Calculated properties

Compound; Space group; Case; Method; Remark; Result
CGe13; No. 44; -; DFT-r2SCAN; -; electronic density of states near the Fermi level (within about 0.4 eV) 0.056 states/eV per atom
monoclinic wolframite-type copper tungstate; -; Y_{W} center, 1 in 4; DFT-PBEsol; "not the ground state; doubtful: the moment doesn't fit the electron count, so bands are partly filled on this k-mesh"; "electronic density of states near the Fermi level (within about 0.4 eV) 0.354 states/eV per atom; spin polarisation near the Fermi level -6.45 %; total spin magnetic moment of the cell 1.229 Bohr magnetons; largest atomic spin magnetic moment 0.591 Bohr magnetons"
AgCuHfSn4Zr; No. 6; 2 + 2 superlattice; DFT-PBEsol; -; electronic density of states near the Fermi level (within about 0.4 eV) 0.422 states/eV per atom
MnNi2Sb; No. 221; -1.2% biaxial strain in the (001) plane; DFT-PBEsol; -; "electronic density of states near the Fermi level (within about 0.4 eV) 0.586 states/eV per atom; spin polarisation near the Fermi level -1.11 %; largest atomic spin magnetic moment 3.515 Bohr magnetons; ΔE vs. the undeformed cell 1.191 meV/atom; average in-plane stress (tensile positive) -1.232 GPa"
La4SnPb3O4; I4mm; -; TM; doubtful; electronic density of states near the Fermi level (within about 0.4 eV) 0.266 states/eV per atom
hexagonal Sb2Te; P-3m1; P substituting for Te (6-fold site), 1 in 12; HSE06+D3(BJ); -; electronic density of states near the Fermi level (within about 0.4 eV) 0.131 states/eV per atom
Sr2Ir2AlSi; P4mm; -; DFT (LDA); -; electronic density of states near the Fermi level (within about 0.4 eV) 0.469 states/eV per atom
romarchite (tin monoxide); -; -; rVV10; -; electronic density of states near the Fermi level (within about 0.4 eV) 0.029 states/eV per atom
Al3Ba2In5; No. 21; -; SG4; -; electronic density of states near the Fermi level (within about 0.4 eV) 0.309 states/eV per atom
CuHfP2; No. 129; Ag_{Cu} center, 1 in 8; r²SCAN+rVV10; -; electronic density of states near the Fermi level (within about 0.4 eV) 0.255 states/eV per atom
CoGe2Ni7Si2; No. 6; Fe_{Ni} center (next to 1 Co, 1 Ge, 7 Ni and 4 Si), 1 in 14; DFT-PBEsol; -; electronic density of states near the Fermi level (within about 0.4 eV) 0.580 states/eV per atom
HfTiPd6; P4/mmm; -; DFT-PBEsol; doubtful: the average over energy may be far from the value at the Fermi level itself, and can even change the other way; electronic density of states near the Fermi level (within about 0.4 eV) 0.662 states/eV per atom
IrNbNi4; No. 216; v_{Ir}⁰ center, 24-atom cell; AM05; -; electronic density of states near the Fermi level (within about 0.4 eV) 1.103 states/eV per atom
Al2InP3; No. 182; -3.6% biaxial strain in the (10-10) plane, other dimensions held; DFT (LDA); -; electronic density of states near the Fermi level (within about 0.4 eV) 0.269 states/eV per atom
IrSiZr; No. 62; -; DFT-r2SCAN; -; "electronic density of states near the Fermi level (within about 0.4 eV) 0.501 states/eV per atom; relative energy vs. the P-62m polymorph -37.24 meV/atom"
Ca3Fe2CuO8; Pmmm; -; DFT-r2SCAN; -; "electronic density of states near the Fermi level (within about 0.4 eV) 0.184 states/eV per atom; spin polarisation near the Fermi level -17.25 %; largest atomic spin magnetic moment 3.294 Bohr magnetons"
FeMg2O4; No. 141; -; PBEsol+SOC; -; "electronic density of states near the Fermi level (within about 0.4 eV) 0.395 states/eV per atom; largest atomic spin magnetic moment 3.161 Bohr magnetons; maximum on-site orbital magnetic moment (absolute value) 0.003 Bohr magnetons"
carbon ditelluride (CTe2); No. 72; at 6 GPa; DFT (LDA); -; electronic density of states near the Fermi level (within about 0.4 eV) 0.405 states/eV per atom
AuCuIn2Pt4; No. 123; 1 + 1 superlattice; DFT-r2SCAN; -; electronic density of states near the Fermi level (within about 0.4 eV) 0.260 states/eV per atom
AsCa2PPd2; No. 8; -; DFT (LDA); -; electronic density of states near the Fermi level (within about 0.4 eV) 0.454 states/eV per atom
Hf3Rh2Zr; No. 99; W_{Zr} center, 1 in 4; DFT (LDA); -; electronic density of states near the Fermi level (within about 0.4 eV) 0.734 states/eV per atom
Pt4SSe4Te3; Cm; neutral Se vacancy (site 4 of 4), 24-atom cell; BEEF-vdW; -; electronic density of states near the Fermi level (within about 0.4 eV) 0.334 states/eV per atom
IrMgRuSn; No. 216; v_{Ru}⁰ center, 32-atom cell; MS1; -; electronic density of states near the Fermi level (within about 0.4 eV) 0.440 states/eV per atom
BLa2Pd6Sn; No. 12; La_{Pd}⁰ center, 30-atom cell; DFT-HSE06; -; electronic density of states near the Fermi level (within about 0.4 eV) 0.336 states/eV per atom